{"formula": "Sn₂PtS₆", "sg": "P3̄m1, no. 164", "xc": "r2SCAN", "average electron effective mass [m0]": 0.46}